Calculated properties

cubic ZrRhAs [F-43m] was studied in PET-MAD-S 1.6 (machine-learned potential), where its unit cell volume (12 atoms) equals 226.0 Å³.

Within r2SCAN meta-GGA, hexagonal Zr2GaN [P6_3/mmc] is found to have a unit-cell volume of 128.8 Å³ and a number of formula units Z of 2.

rhombohedral Na3Ag3SbAs [R3m] was studied in SCAN, where its conventional cell volume (hexagonal axes, Z = 3) equals 580.9 Å³.

orthorhombic Sc4GaN5 [Immm] was studied in DFT (PBEsol), where its unit cell volume equals 217.7 Å³, its number of formula units Z equals 2 and its volume per atom equals 10.88 Å³.

Within DFT (PBEsol), zinc-blende ZnTe is found to have a conventional cell volume of 221.9 Å³ and a number of atoms in the cell of 8.

tetragonal Ta3TiV4Si4 [I4mm] was studied in r2SCAN meta-GGA, where its cell volume (Z = 2) equals 347.7 Å³.

Zn2AgGaSe4 [Amm2] was studied in MACE-MPA-0 (machine-learned potential), where its unit cell volume (16 atoms) equals 406.5 Å³.

Within vdW-DF-cx, hexagonal Hg3AsS4Cl [P6_3mc] is found to have a unit cell volume of 428.8 Å³ and a number of atoms in the cell of 18.